Within r2SCAN, Gd2Hf2O5S2 [I4/mmm] (at 600 K) is found to have a median phonon group velocity (heat-carrying modes, minimum-κ direction) of 1.9 km/s and a median lifetime of phonons carrying heat along the worst-conducting direction of 21 ps.